Simulation summary

Ag₂InGaO₄ (No. 166), 1/1 SL by DFT (PBEsol) -> elastic constant C44 13.13 GPa, Poisson's ratio (Hill average) 0.377
TaHfW₂ (No. 225) by DFT (PBEsol) -> elastic constant C44 78.04 GPa, Poisson's ratio (Hill average) 0.349, longitudinal speed of sound in a polycrystal 4.310 km/s, transverse speed of sound in a polycrystal 2.075 km/s, elastic Debye temperature 269.5 K
RbMg₄Bi₃ (No. 123) by PET-OMat-S (machine-learned potential) -> elastic constant C44 5.59 GPa, Poisson's ratio (Hill average) 0.290, longitudinal speed of sound in a polycrystal 2.486 km/s, transverse speed of sound in a polycrystal 1.352 km/s, elastic Debye temperature 138.9 K
Zn₆S₄SeTe (No. 156) by PET-OMat-S (machine-learned potential) -> elastic constant C44 24.81 GPa, Poisson's ratio (Hill average) 0.292, longitudinal speed of sound in a polycrystal 4.639 km/s, transverse speed of sound in a polycrystal 2.513 km/s, elastic Debye temperature 297.1 K
BaCaZnAu₂ (No. 119) by PET-OMAD-S (machine-learned potential) -> elastic constant C44 11.49 GPa, Poisson's ratio (Hill average) 0.381, longitudinal speed of sound in a polycrystal 2.783 km/s, transverse speed of sound in a polycrystal 1.221 km/s, elastic Debye temperature 139.5 K
CsLiZnS2 (I-4m2) by PET-MAD-S 1.6 (machine-learned potential) -> elastic constant C44 18.53 GPa, Poisson's ratio (Hill average) 0.213, longitudinal speed of sound in a polycrystal 3.988 km/s, transverse speed of sound in a polycrystal 2.410 km/s, elastic Debye temperature 278.1 K
Y₂AgCu₃ (No. 99) by PET-OMat-S (machine-learned potential) -> elastic constant C44 21.05 GPa, Poisson's ratio (Hill average) 0.355, longitudinal speed of sound in a polycrystal 4.038 km/s, transverse speed of sound in a polycrystal 1.917 km/s, elastic Debye temperature 241.9 K
CuInSn (No. 166) by PET-OMat-S (machine-learned potential) -> elastic constant C44 24.22 GPa, Poisson's ratio (Hill average) 0.331, longitudinal speed of sound in a polycrystal 3.367 km/s, transverse speed of sound in a polycrystal 1.691 km/s, elastic Debye temperature 200.9 K
ZrMo4VN6 (R3) by PET-OMat-S (machine-learned potential) -> elastic constant C44 151.7 GPa, Poisson's ratio (Hill average) 0.291, longitudinal speed of sound in a polycrystal 7.772 km/s, transverse speed of sound in a polycrystal 4.221 km/s, elastic Debye temperature 647.9 K
TiAg2Au (I4/mmm) by EAM (force field) -> elastic constant C44 44.58 GPa, Poisson's ratio (Hill average) 0.387, longitudinal speed of sound in a polycrystal 3.861 km/s, transverse speed of sound in a polycrystal 1.657 km/s, elastic Debye temperature 215.6 K
In2SbBi (P-4m2) by DFT (r2SCAN) -> elastic constant C44 25.35 GPa, Poisson's ratio (Hill average) 0.290, longitudinal speed of sound in a polycrystal 3.220 km/s, transverse speed of sound in a polycrystal 1.751 km/s, elastic Debye temperature 174.7 K
Y3PdIn5 (P-62m) by MACE-MPA-0 (machine-learned potential) -> elastic constant C44 46.97 GPa, Poisson's ratio (Hill average) 0.276, longitudinal speed of sound in a polycrystal 3.807 km/s, transverse speed of sound in a polycrystal 2.118 km/s, elastic Debye temperature 241.6 K